DFT results

Crystal, Space group, System, Functional, Remark, Result
Li2AmBr6, P-31m, -, r2SCAN+rVV10, -, Am 6d orbital occupancy per atom 2.2; Am 5f orbital occupancy per atom 6.1; occupied Am 5f band center relative to the valence band maximum -1.32 eV; Br 4p orbital occupancy per atom 5.3; occupied Br 4p band center relative to the valence band maximum -1.68 eV
LaPd2PtSi, P4mm, -, r2SCAN, -, electronic density of states at the Fermi level N(E_F) 0.53 per eV per atom
Ti2AgAl3, Cmmm, -1.5% biaxial strain in the (010) plane, r2SCAN, -, minimum optical phonon frequency ω_min at the Γ point (imaginary modes negative) 120.5 cm^-1
YZnSn2, P4/nmm, -, r2SCAN, -, K_0 67 GPa
L21 Ru2CrGe, -, -, HSE06, -, calculated electronic band gap 0.3 eV
GeSeS, Pmm2, -, r2SCAN with spin–orbit coupling, "The undoped crystal's own electrons and holes change the coefficient by 10 μV/K or more up to 10¹⁸ per cm³ at 300 K, up to 10¹⁹ at 600 K and up to 10²⁰ at 900 K, and the second set's often at heavier doping and lower temperature too. Those values, of which some even have their sign reversed, hang on the gap, and on giving electrons and holes the same relaxation time. r2SCAN usually makes a gap too narrow. HSE06 gives these bands a gap of 0.92 eV", undoped a-axis Seebeck coefficient at 600 K 37 μV/K; undoped a-axis Seebeck coefficient at 900 K 52 μV/K; intrinsic Seebeck coefficient along the b axis at room temperature -296 μV/K; intrinsic Seebeck coefficient along the b axis at 600 K -222 μV/K; intrinsic Seebeck coefficient along the b axis at 900 K -214 μV/K
Pd7Cd, Fm-3m, -, r2SCAN, -, mean atomic volume 15 Å^3/atom
Hf5Fe4Zn, P4/mmm, -, r2SCAN, -, electronic density of states at the Fermi level N(E_F) 0.44 per eV per atom
Cs2BaOsO6, Fm-3m, -, r2SCAN, -, ΔE(VB1–VB2) 0.00 eV
Sr13Y6F43, R3, -, r2SCAN, -, Y 4d orbital occupancy per atom 1.0; occupied Y 4d band center relative to the valence band maximum -8.66 eV; F 2p orbital occupancy per atom 5.7; occupied F 2p band center relative to the valence band maximum -7.97 eV
Sc3Cu2Al, P4/mmm, -, r2SCAN, -, calculated electronic band gap 0.0 eV
La4FeRu3As4O4, P-4m2, -, r2SCAN, -, average La Bader charge 2.01 e; average Fe Bader charge 0.51 e; average Ru Bader charge -0.22 e; average As Bader charge -0.62 e; average O Bader charge -1.35 e
HfZrBiSb, P-6m2, -, r2SCAN+rVV10, -, electronic density of states at the Fermi level N(E_F) 0.35 per eV per atom
TiMoAl6, P4/mmm, "substitutional mercury impurity at the aluminum site (Hg_Al) (next to 8 Al and 4 Ti), sublattice concentration 1/24", SevenNet-l3i5 (machine-learned potential), -, ΔE_sub 1.2 eV
Ba8MgAu2, C2/m, -, r2SCAN, -, Drude plasma frequency 1.68 eV; r.m.s. Fermi speed 2.23 ×10⁵ m/s; interconnect figure of merit ρλ 41.7 ×10⁻¹⁶ Ω m²; minimum unscreened plasma frequency 1.64 eV; ħω_p (max) 1.75 eV; best-axis ρλ 38.9 ×10⁻¹⁶ Ω m²
Ag2VO2(AsO4), P-1, "substitutional nitrogen impurity at the oxygen site (N_O), 2i site, fractional coordinates 0.4, 0.62, 0.31, growth regime where this defect forms most readily", r2SCAN with HSE06 band edges, -, "E_f(q = -1, E_F = E_VBM) 5.11 eV"
AgCuF4, I4/mcm, -, r2SCAN, -, K_0 65 GPa
CaCeN2, R-3m, -, r2SCAN, -, hole effective mass m_h* in the (001) plane 1.2 m0; m_h* (∥ c) 4.0 m0
Cu2MnGaSe4, I-4, -, r2SCAN, -, electronic density of states at the Fermi level N(E_F) 0.38 per eV per atom
rutile germanium oxide, -, oxygen divacancy (Vac_O–Vac_O), r2SCAN, -, E_bind for Vac_O (q = 0) + Vac_O (q = +2) ⇌ (Vac_O–Vac_O) (q = +2) (energy released on pairing) 1.95 eV; E_bind for Vac_O (q = 0) + Vac_O (q = +1) ⇌ (Vac_O–Vac_O) (q = +1) (energy released on pairing) 1.62 eV; E_bind for Vac_O (q = 0) + Vac_O (q = 0) ⇌ (Vac_O–Vac_O) (q = 0) (energy released on pairing) 1.15 eV
C36H34N2, P-1, -, r2SCAN+rVV10, -, E_hull 148 meV per atom; E_coh per atom 5.11 eV atom⁻¹; mass density 1.26 g/cc
TiMnIr2Co2Al2, P-4m2, -, r2SCAN+rVV10, -, electronic density of states near the Fermi level (within about 0.4 eV) 0.238 states/eV per atom; spin polarization near the Fermi level 52.73 %; largest atomic spin magnetic moment 3.431 Bohr magnetons
Sc2VO4(AsO4), I-4m2, -, r2SCAN, signs depend on the cell's orientation, ionic contribution to the electro-optic coefficient r13 -2.15 pm/V; ionic contribution to the electro-optic coefficient r51 0.57 pm/V
Pd5Ag2Au, Cmmm, -, PET-MAD-S 1.6 (machine-learned potential), -, mean atomic volume 16 Å^3/atom
wurtzite-stannite copper cadmium germanium sulfide, -, "temperature: 300, mass of: Cu, mass: 6.9", "Boltzmann equation in r2SCAN+rVV10, with Cu's mass set to 6.9", -, "share of κ_lat due to interband phonon tunnelling at room temperature (r2SCAN, Boltzmann equation, mass substitution on one element) 1.92 %; r2SCAN BTE 4ph share of heat-carrying phonon scattering at room temperature with mass substitution on one element 12.7 %; phonon mean free path at 50% cumulative lattice thermal conductivity at room temperature (BTE, r2SCAN, one element's mass changed) 128.1 nm; BTE-calculated LTC along the a axis at room temperature using r2SCAN with one element assigned a different mass 6.39 W/(m·K); phonon thermal conductivity along the b axis at room temperature from r²SCAN Boltzmann transport calculations with the mass of one atomic species modified 4.63 W/(m·K); r²SCAN Boltzmann transport lattice thermal conductivity κ_lat along c at room temperature with an artificial mass for one element 5.84 W/(m·K)"
MgZrAg, P4/nmm, -, r2SCAN, -, modulus of rigidity (G) 42.1 GPa; Young modulus 106 GPa; Poisson ratio 0.26; mass density 6.06 g/cc; bulk modulus of elasticity 73.6 GPa; A_U 0.97
defect chalcopyrite zinc selenogallate, -, substitutional lithium impurity at the zinc site (Li_Zn), r2SCAN with HSE06 band edges, further charges may be stable, emission linewidth at room temperature for electron capture by the 0 charge state 0.35 eV
Ru5Pt7, Cm, -, r2SCAN, -, density of states at the Fermi level with spin-orbit coupling 0.90 per eV per atom; cohesive energy with SOC 5.56 eV atom⁻¹